First-principles data

* FeGa2F9 (P-3m1): r2SCAN+U ΔE_f -2.80 eV atom⁻¹
* RbTaWO6 (Ima2): r2SCAN ΔE_f -2.71 eV atom⁻¹
* CsZrSnF7 (P-1): r2SCAN ΔE_f -3.39 eV atom⁻¹
* LuTiO3Br (C2/m): r2SCAN ΔE_f -3.24 eV atom⁻¹
* YSb3F12 (Cm): r2SCAN+D3 ΔE_f -2.94 eV atom⁻¹
* ZnGa2GeN4 (P-42m): HSE06 ΔE_f -0.37 eV atom⁻¹
* AgCdVO4 (I-4): r2SCAN ΔE_f -1.66 eV atom⁻¹
* Sr2OsH6 (Fm-3m): r2SCAN ΔE_f -0.69 eV atom⁻¹
* ICl (Pnma): r2SCAN+D4 ΔE_f -0.22 eV atom⁻¹ [observed: ICl (α, P21/c): formation enthalpy = -8.44 kcal/mol (298 K)]
* InAl2NAs2 (I-4m2): PET-OMat-S+D3(BJ) (machine-learned potential) ΔE_f -0.35 eV atom⁻¹
* TaSeS (P63mc): r2SCAN+rVV10 ΔE_f -1.08 eV atom⁻¹
* CaIrO3 (Cmcm), spin polarisation off: r2SCAN ΔE_f -1.89 eV atom⁻¹
* La3Pt3Bi4 (I-43d): r2SCAN ΔE_f -1.02 eV atom⁻¹
* CsNbMoO6 (Ima2): HSE06 ΔE_f -2.35 eV atom⁻¹
* Ca8NiC (P-3m1): r2SCAN ΔE_f 0.07 eV atom⁻¹
* CsRhGe (P4/nmm): r2SCAN+rVV10 ΔE_f -0.44 eV atom⁻¹
* Li2BeCl4 (Ama2): PBE ΔE_f -1.65 eV atom⁻¹ [observed: Li2BeCl4 (phase not stated): formation enthalpy = -1320 kJ/mol (298 K)]
* PdIn2S4 (I4/m): r2SCAN ΔE_f -0.64 eV atom⁻¹
* Sr2ScNbO6 (P4/mmm): AM05 (remark: doubtful: it includes the strain energy of another functional's geometry) ΔE_f -3.27 eV atom⁻¹
* TlGaSe2 (I4/mcm): HSE06+D3 ΔE_f -0.66 eV atom⁻¹
* Ca3Zn2Ga2 (Immm): r2SCAN ΔE_f -0.43 eV atom⁻¹
* Re2Si (I4/mmm): r2SCAN ΔE_f -0.22 eV atom⁻¹
* LiBi3O4Br2 (Amm2): optB86b-vdW ΔE_f -1.43 eV atom⁻¹
* RhAs (Pnma): r2SCAN+rVV10 ΔE_f -0.54 eV atom⁻¹